Simulation summary

monoclinic HfO2, copper at an interstitial site (Cu_i)
functional: HSE06
remark: shallow levels aren't counted
highest stable charge state: 3 e
lowest charge at which the defect is stable: -1 e

C (Fd-3m), N on C's site next to Sn on C's site
functional: HSE06
remark: shallow levels aren't counted
highest stable charge state: 1 e
lowest charge at which the defect is stable: -1 e